Simulation summary

At the WC level, cubic K3P (Fm-3m) shows a unit-cell volume (Z = 4) of 480.8 Å³ and a volume per atom of 30.05 Å³.
According to r²SCAN, rhombohedral Al2Ti3O2N4 (R-3m) has a unit-cell volume (hexagonal axes) of 335.9 Å³ and a number of formula units Z of 3.
According to GGA-PBEsol, InGa4P5 (R3m) has a unit-cell volume (hexagonal axes, 30 atoms) of 633.8 Å³ and a volume per atom of 21.13 Å³.
According to r²SCAN, cubic LiScPtIn (F-43m) has a unit-cell volume (Z = 4) of 277.1 Å³.
According to r²SCAN, monoclinic Ge2Sb2SeTe4 (Cm) has a unit-cell volume (Z = 2) of 561.3 Å³.
According to r²SCAN-L, Sc4Sb3Se (Pmm2) has a unit-cell volume (Z = 1) of 197.2 Å³.
At the HSE level, monoclinic MgS2O7 (Cm) shows a unit-cell volume of 331.2 Å³ and a number of atoms in the cell of 20.
At the GGA-PBEsol level, tetragonal SrLa2YRu (P4/mmm) shows a unit-cell volume (Z = 1) of 170.8 Å³.
At the r²SCAN level, tetragonal Fe4CoGa (P4/mmm) shows a unit-cell volume (Z = 1) of 71.52 Å³ and a volume per atom of 11.92 Å³.
At the PET-MAD-S 1.6 (machine-learned potential) level, orthorhombic Pb5SSe2Te2 (Imm2) shows a unit-cell volume of 625.3 Å³ and a number of formula units Z of 2.
According to LAK, monoclinic GaAl4As4Sb (Cm) has a unit-cell volume of 499.8 Å³ and a number of atoms in the cell of 20.
At the r²SCAN+U level, Sr16SnV7O32 (P-1) shows a unit-cell volume of 752.6 Å³ and a number of formula units Z of 1.
According to r²SCAN, B3 AlAs has a unit-cell volume of 182.9 Å³, a number of formula units Z of 4 and a volume per atom of 22.87 Å³.
At the r²SCAN level, orthorhombic HfTi2MoSi4 (Pmm2) shows a unit-cell volume (Z = 1) of 124.4 Å³.
At the rSCAN level, cubic Li3TaSe4 (P-43m) shows a unit-cell volume (Z = 1) of 248.5 Å³ and a volume per atom of 31.06 Å³.
At the r²SCAN level, tetragonal KBaOsO4 (I4mm) shows a unit-cell volume (14 atoms) of 206.5 Å³.
At the GGA-PBEsol level, rhombohedral Tl3AsSe3 (R3m) shows a unit-cell volume (hexagonal axes) of 584.8 Å³, a number of atoms in the cell of 21 and a volume per atom of 27.85 Å³.
According to r²SCAN+rVV10, orthorhombic Zr4NiPd3Sn4 (Fmm2) has a unit-cell volume of 1009 Å³ and a number of atoms in the cell of 48.
According to GGA-PBEsol, Ir2Pt (I4/mmm) has a unit-cell volume of 86.41 Å³, a number of atoms in the cell of 6 and a volume per atom of 14.40 Å³.
According to r²SCAN, hexagonal LiBeBO3 (P63/m) has a unit-cell volume of 101.4 Å³ and a number of atoms in the cell of 12.
At the GGA-PBEsol level, cubic W (Im-3m) shows a unit-cell volume (2 atoms) of 31.42 Å³ and a volume per atom of 15.71 Å³.
At the r²SCAN level, orthorhombic CaMg2Se3 (Immm) shows a unit-cell volume of 269.2 Å³, a number of formula units Z of 2 and a volume per atom of 22.43 Å³.
According to r²SCAN, Ta5Cu (C2/m) has a unit-cell volume (Z = 2) of 207.7 Å³.
According to r²SCAN+rVV10, monoclinic SnS3 (P21/m) has a unit-cell volume (Z = 4) of 521.6 Å³ and a volume per atom of 32.60 Å³.
At the r²SCAN level, hexagonal Ba5Sb3 (P63/mcm) shows a unit-cell volume (Z = 2) of 694.7 Å³.
At the GGA-PBEsol level, cubic Ti2CrCo (Fm-3m) shows a unit-cell volume (Z = 4) of 205.9 Å³.
According to r²SCAN, cubic K3ReH6 (Fm-3m) has a unit-cell volume of 623.6 Å³, a number of formula units Z of 4 and a volume per atom of 15.59 Å³.
According to r²SCAN, monoclinic AlBPSb (Pm) has a unit-cell volume of 154.6 Å³ and a number of formula units Z of 2.
At the r²SCAN+rVV10 level, triclinic Dy2Te5O13 (P-1) shows a unit-cell volume (Z = 2) of 600.8 Å³.
At the PET-OMat-S (machine-learned potential) level, TiTaMo2 (P4/mmm) shows a unit-cell volume (Z = 1) of 65.46 Å³.
At the r²SCAN level, monoclinic Al3GaN3P (Cm) shows a unit-cell volume (16 atoms) of 204.6 Å³.
According to r²SCAN+rVV10, orthorhombic SnIr2O6 (Pnnm) has a unit-cell volume of 199.4 Å³ and a number of formula units Z of 2.